## Ba5Ta2O11 (space group C2/c)
r²SCAN results
stiffness matrix element C11: 123 GPa
stiffness matrix element C12: 56.6 GPa
stiffness matrix element C13: 56.5 GPa
stiffness matrix element C22: 120 GPa
stiffness matrix element C23: 55.2 GPa
stiffness matrix element C33: 201 GPa

## TaRhMnO6 (space group P42nm)
r2SCAN+U results
Mn–O nearest-neighbor distance: 1.89 Å
Ta–O nearest-neighbor distance: 1.94 Å
Rh–O nearest-neighbor distance: 2.01 Å

## V2Zr4CN5 (space group P3m1)
PBEsol results
heat of formation: -1.32 eV atom⁻¹

## ordered Cd0.6Mg0.4Te (space group I-4m2)
r²SCAN results
frequency of the lowest Γ-point optical mode (negative values denote imaginary frequencies): 30.28 cm-1
lattice thermal conductivity (κ_xx + κ_yy + κ_zz)/3 at 300 K: 4.611 W/m·K
300 K lattice thermal conductivity (LTC) transverse to the c axis: 5.208 W/m·K
directionally averaged lattice thermal conductivity at 300 K without isotope scattering: 4.705 W/m·K

## Zr2AgZn2 (space group P4/mbm)
r²SCAN results
EFG tensor eigenvalue V_zz for Zr: -8.64 ×10²¹ V/m²
η_Q(Zr): 0.56
magnitude of the Zr quadrupole coupling constant: 36.8 MHz
highest NQR transition frequency for Zr: 10.5 MHz
EFG tensor eigenvalue V_zz for Ag: 5.12 ×10²¹ V/m²
η_Q(Ag): 0.00

## magnesium selenate (MgSeO4) (space group Cmcm), neutral Se vacancy defect (VSe), under selenium-rich conditions
r²SCAN results
ΔM_tot: 0.0 Bohr magnetons

## RhPb2/ZnO(10-10) Schottky junction
r2SCAN with HSE06 band edges results
remark: this method failed its lab check
Schottky barrier Φ_n: 0.43 eV
Schottky barrier Φ_p: 2.07 eV

## GdCuO2 (space group R-3m), temperature: 300, mass of: Gd, mass: 56.0
Boltzmann equation in the hybrid HSE06, with Gd's mass set to 56 results
remark: without scattering by spins
κ_L along b at 300 K (BTE, HSE06, one element's mass modified): 19.89 W/m·K
c-axis κ_L at 300 K (HSE06, phonon BTE, one element's mass modified): 30.50 W/m·K

## V4Mn3NdO12 (space group R-3)
r2SCAN+U results
number of 5d electrons per neodymium atom in filled states: 1.2
occupied Nd 5d band center relative to the valence band maximum: -4.89 eV
number of 3d electrons per manganese atom in filled states: 5.0
occupied Mn 3d band center relative to the valence band maximum: -4.75 eV
number of 3d electrons per vanadium atom in filled states: 3.1
occupied V 3d band center relative to the valence band maximum: -2.89 eV

## Ga4Co8Fe3Sc (space group R-3m)
r2SCAN + spin-orbit coupling results
orbital contribution to the Sc magnetic moment with spins oriented along the c axis: -0.002 Bohr magnetons

## (100)-oriented rock salt mercuric telluride surface (space group Fm-3m), top layer HgTe, then HgTe
r2SCAN+rVV10 results
specific surface energy: 0.38 J/m²

## IrRuHf2 (space group P4/mmm)
r²SCAN results
Drude plasma energy ħΩ_p: 5.21 eV
square root of the mean-square Fermi velocity: 5.75 ×10⁵ m/s
ρ_0 × λ: 11.1 ×10⁻¹⁶ Ω m²
lowest free-carrier plasma energy: 3.95 eV
ħω_p (max): 5.73 eV
resistivity × MFP along the best axis: 9.08 ×10⁻¹⁶ Ω m²

## Al8TaHf3 (space group R3m)
r²SCAN results
bulk modulus B: 135 GPa

## SnTiHf (space group P63/mmc)
r²SCAN results
mean Bader effective charge Q_B of Hf: 0.65 e
mean Bader effective charge Q_B of Ti: 0.84 e
mean Bader effective charge Q_B of Sn: -1.50 e

## In3Ag2Sr (space group C2/m)
r²SCAN results
average Bader volume of Sr: 21.3 Å^3
average Bader volume of Ag: 25.8 Å^3
average Bader volume of In: 25.9 Å^3

## alpha-quartz SiO2 (space group P3221), C on O's site next to S on O's site
HSE06 results
remark: C_O–S_O(-1) has rearranged away from the named sites
(0/-) level relative to the valence band maximum: 4.87 eV
(0/-) level's depth below the conduction band minimum: 2.92 eV

## La2CN3Cl (space group Cmmm), hole-type charge carriers
r2SCAN + spin-orbit coupling results
(S²σ/τ)_max at T = 300 K: 7.4 ×10¹⁰ W/(m K² s)
(S²σ/τ)_max at T = 600 K: 14 ×10¹⁰ W/(m K² s)
(S²σ/τ)_max at T = 900 K: 18 ×10¹⁰ W/(m K² s)

## PtGd2SrO5 (space group P4/mbm)
r²SCAN results
net spin moment: 0.00 Bohr magnetons per atom

## GaZr2Y2Sb (space group I4mm)
r²SCAN results
color coordinate L*: 72
a* value: 3
b* value: 0.00
C*_ab: 3

## CdMg2S3 (space group Fdd2)
HSE06 results
computed minimum direct band gap: 3.57 eV
computed E_g^SOC: 3.55 eV

## (010)-oriented Mg7PbSb8F40 surface (space group P1)
r²SCAN results
specific surface energy: 0.26 J/m²

## (001)-oriented SnZr2 surface (space group Pnma), 13.7-Å-thick slab
HSE06 results
E_vac − E_F: 3.18 eV

## amorphous AlN, electrons trapped by the film itself
HSE06 results
remark: this method missed its lab check in oxides; a learned potential made the glass
standard deviation of the vertical -1 → 0 trap level above the valence band edge, taken over sites: 0.28 eV
standard deviation of the vertical -2 → -1 trap level above the valence band edge, taken over sites: 0.51 eV

## BaCa4Zn (space group P4/mmm)
HSE06 results
remark: doubtful: it includes the strain energy of another functional's geometry
heat of formation: -0.02 eV atom⁻¹

## Al3Ru4Hf (space group Pmmm)
r²SCAN results
stiffness matrix element C11: 344 GPa
stiffness matrix element C12: 151 GPa
stiffness matrix element C13: 145 GPa
stiffness matrix element C22: 349 GPa
stiffness matrix element C23: 145 GPa
stiffness matrix element C33: 359 GPa

## CrK3F6 (space group Fm-3m)
HSE06 results
largest sphere-integrated Cr moment magnitude: 2.42 Bohr magnetons

## AlCuPtSc (space group F-43m)
r²SCAN results
number of 3d electrons per scandium atom in filled states: 2.0
barycentre of the filled part of the Sc 3d band referenced to the Fermi energy: -2.77 eV
number of 5d electrons per platinum atom in filled states: 9.0
barycentre of the filled part of the Pt 5d band referenced to the Fermi energy: -4.02 eV
number of 3d electrons per copper atom in filled states: 9.7
barycentre of the filled part of the Cu 3d band referenced to the Fermi energy: -3.34 eV

## corundum (aluminium oxide), Ge–Mg complex (GeAl–MgAl)
r²SCAN results
metastable (0/-) level relative to the valence band maximum: 5.64 eV
metastable (-/2-) level relative to the valence band maximum: 4.96 eV

## Zr3C2H (space group P-3m1)
r²SCAN results
volume per atom: 13.0 Å³ per atom

## IrNiMg2As2 (space group Ibam)
r²SCAN results
density of states at the Fermi energy including spin-orbit interaction: 0.38 per eV per atom

## SnPt5CsTe2 (space group Pmma)
r²SCAN results
G-modulus: 23 GPa
modulus of elasticity: 60 GPa

## CrVTaB2 (space group I4/m)
r²SCAN results
computed E_g: 0.00 eV